Simulation summary

Compound; Space group; Method; Energy above the convex hull [meV/atom]; E_coh [eV/atom]; Density of states at the Fermi level [per eV per atom]; Bare linear specific-heat coefficient γb [mJ/(mol K²)]; Mass density [g/cm3]; Formation energy with SOC [eV/atom]
Y2Pt3ZnGe4; P-4m2, #115; r²SCAN; 18; 5.09; 0.27; 6.4; 10.14; -0.847